{"formula": "monoclinic CoNd₂O₆Pt", "sg": "P2₁/c", "xc": "r2SCAN+U", "S_vib(50 K) [J/(mol K)]": 16, "S_vib(100 K) [J/(mol K)]": 57, "S_vib(200 K) [J/(mol K)]": 144, "S_vib(298 K) [J/(mol K)]": 216, "S_vib(600 K) [J/(mol K)]": 370, "S_vib(1000 K) [J/(mol K)]": 493}
{"formula": "rhombohedral AgPS₂", "sg": "R-3", "xc": "r²SCAN", "S_vib(50 K) [J/(mol K)]": 22.4, "S_vib(100 K) [J/(mol K)]": 52.8, "S_vib(200 K) [J/(mol K)]": 100.4, "S_vib(298 K) [J/(mol K)]": 134.0, "S_vib(600 K) [J/(mol K)]": 199.6, "S_vib(1000 K) [J/(mol K)]": 249.6}
{"formula": "orthorhombic CaLu₂O₄", "sg": "Cmcm", "xc": "r²SCAN", "S_vib(50 K) [J/(mol K)]": 11.9, "S_vib(100 K) [J/(mol K)]": 42.0, "S_vib(200 K) [J/(mol K)]": 105.7, "S_vib(298 K) [J/(mol K)]": 158.2, "S_vib(600 K) [J/(mol K)]": 268.1, "S_vib(1000 K) [J/(mol K)]": 354.2}
{"formula": "Na2PdSe2", "sg": "Cmc21", "xc": "r²SCAN", "S_vib(50 K) [J/(mol K)]": 23.5, "S_vib(100 K) [J/(mol K)]": 70.5, "S_vib(200 K) [J/(mol K)]": 142.0, "S_vib(298 K) [J/(mol K)]": 188.5, "S_vib(600 K) [J/(mol K)]": 274.0, "S_vib(1000 K) [J/(mol K)]": 337.0}
{"formula": "Mg2Ga2SeS4", "sg": "P-3m1", "xc": "r2SCAN+rVV10", "S_vib(50 K) [J/(mol K)]": 19.8, "S_vib(100 K) [J/(mol K)]": 72.9, "S_vib(200 K) [J/(mol K)]": 174.6, "S_vib(298 K) [J/(mol K)]": 251.1, "S_vib(600 K) [J/(mol K)]": 398.7, "S_vib(1000 K) [J/(mol K)]": 511.2}
{"formula": "perovskite caesium cadmium fluoride (CsCdF3)", "xc": "r²SCAN", "S_vib(50 K) [J/(mol K)]": 22.5, "S_vib(100 K) [J/(mol K)]": 65.5, "S_vib(200 K) [J/(mol K)]": 131.0, "S_vib(298 K) [J/(mol K)]": 175.5, "S_vib(600 K) [J/(mol K)]": 259.5, "S_vib(1000 K) [J/(mol K)]": 322.0}
{"formula": "hydrohalite (NaCl·2H₂O)", "xc": "r2SCAN+rVV10", "S_vib(50 K) [J/(mol K)]": 14.4, "S_vib(100 K) [J/(mol K)]": 45.6, "S_vib(200 K) [J/(mol K)]": 104.0, "S_vib(298 K) [J/(mol K)]": 148.8, "S_vib(600 K) [J/(mol K)]": 244.0, "S_vib(1000 K) [J/(mol K)]": 322.4}
{"formula": "trigonal Ba₃CoO₉Sb₂", "sg": "P-3m1", "xc": "r2SCAN+U", "S_vib(50 K) [J/(mol K)]": 24, "S_vib(100 K) [J/(mol K)]": 96, "S_vib(200 K) [J/(mol K)]": 240, "S_vib(298 K) [J/(mol K)]": 356, "S_vib(600 K) [J/(mol K)]": 590, "S_vib(1000 K) [J/(mol K)]": 774}
{"formula": "orthorhombic Cd₂MgSSe₂", "sg": "Cmc2₁", "xc": "r2SCAN+rVV10", "S_vib(50 K) [J/(mol K)]": 38.4, "S_vib(100 K) [J/(mol K)]": 89.4, "S_vib(200 K) [J/(mol K)]": 168.6, "S_vib(298 K) [J/(mol K)]": 222.6, "S_vib(600 K) [J/(mol K)]": 323.4, "S_vib(1000 K) [J/(mol K)]": 399.6}
{"formula": "Ruddlesden–Popper NaO₄PrTi", "xc": "r²SCAN", "S_vib(50 K) [J/(mol K)]": 11.2, "S_vib(100 K) [J/(mol K)]": 43.4, "S_vib(200 K) [J/(mol K)]": 107.8, "S_vib(298 K) [J/(mol K)]": 158.9, "S_vib(600 K) [J/(mol K)]": 266.0, "S_vib(1000 K) [J/(mol K)]": 352.1}
{"formula": "cubic AuMn₃N", "sg": "Pm-3m", "xc": "r²SCAN", "S_vib(50 K) [J/(mol K)]": 11.0, "S_vib(100 K) [J/(mol K)]": 40.5, "S_vib(200 K) [J/(mol K)]": 94.5, "S_vib(298 K) [J/(mol K)]": 135.0, "S_vib(600 K) [J/(mol K)]": 215.0, "S_vib(1000 K) [J/(mol K)]": 277.0}
{"formula": "cubic Cr₄MnTe₈Zn", "sg": "F-43m", "xc": "r2SCAN+rVV10", "S_vib(50 K) [J/(mol K)]": 69, "S_vib(100 K) [J/(mol K)]": 196, "S_vib(200 K) [J/(mol K)]": 393, "S_vib(298 K) [J/(mol K)]": 522, "S_vib(600 K) [J/(mol K)]": 760, "S_vib(1000 K) [J/(mol K)]": 938}